Crystal & Symmetry & Method & Remark & Result \\
\hline
KIn(TeO$_3$)$_2$ & Pnma & DFT (r2SCAN) & - & per-atom electron population of the occupied K(3p) states 6.0; centre of gravity of the occupied K 3p states with respect to the top of the valence band -11.32 eV; per-atom electron population of the occupied In(5s) states 0.5; centre of gravity of the occupied In 5s states with respect to the top of the valence band -5.41 eV; per-atom electron population of the occupied In(5p) states 0.8; centre of gravity of the occupied In 5p states with respect to the top of the valence band -3.77 eV \\
amorphous C$_{26}$H$_{12}$N$_{26}$Si$_{36}$ (ρ = 2.905 g/cm³) & - & r2SCAN with HSE06's shift & a learned potential made the glass; this method failed a lab check: refractive index & index of refraction at 633 nm 2.472 \\